Computed values

| crystal | symmetry | case | method | remark | highest zone-center phonon frequency [cm⁻¹] |
|---|---|---|---|---|---|
| magnesium zinc telluride (Mg<sub>5</sub>ZnTe<sub>6</sub>) | P-31m, no. 162 | -2% uniaxial strain along [0001] | r²SCAN | without LO-TO splitting | 300 |